DFT (r2SCAN) gives O6 Sc1 Y3 (Cmc21, No. 36) a CV at 50 K of 24 J/(mol K), a CV at 100 K of 78 J/(mol K), a CV at 200 K of 159 J/(mol K), a CV at 298 K of 198 J/(mol K), a CV at 600 K of 234 J/(mol K) and a CV at 1000 K of 244 J/(mol K).

r2SCAN+rVV10 predicts that Ga1 S1 (C2/m, No. 12) has a CV at 50 K of 11.0 J/(mol K), a CV at 100 K of 24.6 J/(mol K), a CV at 200 K of 39.8 J/(mol K), a CV at 298 K of 44.8 J/(mol K), a CV at 600 K of 48.6 J/(mol K) and a CV at 1000 K of 49.4 J/(mol K). Experimentally, Ga1 S1 (P63/mmc) has a heat capacity of 46 J/(mol K) (298.15 K).

DFT (r2SCAN) predicts that Ca5TaN5 (Pbcm) has a CV at 50 K of 31 J/(mol K), a CV at 100 K of 100 J/(mol K), a CV at 200 K of 185 J/(mol K), a CV at 298 K of 223 J/(mol K), a CV at 600 K of 258 J/(mol K) and a CV at 1000 K of 268 J/(mol K).

DFT (r2SCAN) predicts that Fe1 Pd1 Sb2 Ti2 (I-42d, No. 122) has a CV at 50 K of 31.2 J/(mol K), a CV at 100 K of 84.6 J/(mol K), a CV at 200 K of 127.2 J/(mol K), a CV at 298 K of 138.6 J/(mol K), a CV at 600 K of 147.0 J/(mol K) and a CV at 1000 K of 148.8 J/(mol K).

r2SCAN+U gives F1 O2 W1 (C2/c, No. 15) a CV at 50 K of 12.8 J/(mol K), a CV at 100 K of 35.2 J/(mol K), a CV at 200 K of 63.2 J/(mol K), a CV at 298 K of 77.2 J/(mol K), a CV at 600 K of 92.4 J/(mol K) and a CV at 1000 K of 96.8 J/(mol K).

DFT (r2SCAN) predicts that Zr6Pd7Al16 (Fm-3m) has a CV at 50 K of 128 J/(mol K), a CV at 100 K of 357 J/(mol K), a CV at 200 K of 577 J/(mol K), a CV at 298 K of 650 J/(mol K), a CV at 600 K of 705 J/(mol K) and a CV at 1000 K of 716 J/(mol K).

DFT (r2SCAN) gives Ag2 F5 Y1 (Pnma, No. 62) a CV at 50 K of 60.0 J/(mol K), a CV at 100 K of 112.8 J/(mol K), a CV at 200 K of 163.2 J/(mol K), a CV at 298 K of 180.8 J/(mol K), a CV at 600 K of 194.4 J/(mol K) and a CV at 1000 K of 197.6 J/(mol K).

r2SCAN+U predicts that Fe1 O7 P2 (P21/m, No. 11) has a CV at 50 K of 30 J/(mol K), a CV at 100 K of 75 J/(mol K), a CV at 200 K of 134 J/(mol K), a CV at 298 K of 168 J/(mol K), a CV at 600 K of 217 J/(mol K) and a CV at 1000 K of 236 J/(mol K).

r2SCAN+U gives Ba2 H6 Ni1 O6 (P21/c, No. 14) a CV at 50 K of 50 J/(mol K), a CV at 100 K of 114 J/(mol K), a CV at 200 K of 196 J/(mol K), a CV at 298 K of 243 J/(mol K), a CV at 600 K of 297 J/(mol K) and a CV at 1000 K of 321 J/(mol K).

DFT (r2SCAN) gives benitoite-type KCaP3O9 a CV at 50 K of 53 J/(mol K), a CV at 100 K of 108 J/(mol K), a CV at 200 K of 182 J/(mol K), a CV at 298 K of 228 J/(mol K), a CV at 600 K of 300 J/(mol K) and a CV at 1000 K of 328 J/(mol K).

r2SCAN+U+rVV10 gives Co(O2)F2 (P2/c) a CV at 50 K of 37.5 J/(mol K), a CV at 100 K of 64.0 J/(mol K), a CV at 200 K of 93.0 J/(mol K), a CV at 298 K of 104.5 J/(mol K), a CV at 600 K of 116.0 J/(mol K) and a CV at 1000 K of 120.5 J/(mol K).

r2SCAN+U predicts that pyrochlore Tl2Mn2O7 has a CV at 50 K of 38 J/(mol K), a CV at 100 K of 85 J/(mol K), a CV at 200 K of 166 J/(mol K), a CV at 298 K of 211 J/(mol K), a CV at 600 K of 255 J/(mol K) and a CV at 1000 K of 267 J/(mol K).

DFT (r2SCAN) gives K1 O4 Sr1 V1 (P212121, No. 19) a CV at 50 K of 32.9 J/(mol K), a CV at 100 K of 77.0 J/(mol K), a CV at 200 K of 117.6 J/(mol K), a CV at 298 K of 137.9 J/(mol K), a CV at 600 K of 161.7 J/(mol K) and a CV at 1000 K of 169.4 J/(mol K).

DFT (r2SCAN) gives K1 La2 O6 Ta1 (C2/m, No. 12) a CV at 50 K of 42 J/(mol K), a CV at 100 K of 102 J/(mol K), a CV at 200 K of 171 J/(mol K), a CV at 298 K of 204 J/(mol K), a CV at 600 K of 235 J/(mol K) and a CV at 1000 K of 244 J/(mol K).

DFT (r2SCAN) predicts that La3 Pt4 (R-3, No. 148) has a CV at 50 K of 113.4 J/(mol K), a CV at 100 K of 154.7 J/(mol K), a CV at 200 K of 169.4 J/(mol K), a CV at 298 K of 172.2 J/(mol K), a CV at 600 K of 174.3 J/(mol K) and a CV at 1000 K of 174.3 J/(mol K).

DFT (r2SCAN) gives KOH·H2O (P21/c, No. 14) a CV at 50 K of 22.2 J/(mol K), a CV at 100 K of 46.2 J/(mol K), a CV at 200 K of 67.2 J/(mol K), a CV at 298 K of 79.8 J/(mol K), a CV at 600 K of 104.4 J/(mol K) and a CV at 1000 K of 121.2 J/(mol K).